DFT results

PBEsol gives PrNi₅ in P6/mmm a unit cell volume (Z = 1) of 77.94 Å³. r2SCAN predicts that Ce₂RhIn₈ in P4/mmm has a unit cell volume of 269.5 Å³ and a number of formula units Z of 1.